Computed values

HSE06 run on orthorhombic MgLuCu2 (Cmcm, orthorhombic) finished: theoretical band gap = 0.00 eV
HSE06 run on K3Y(PO4)2 (P-3m1) finished: theoretical band gap = 6.74 eV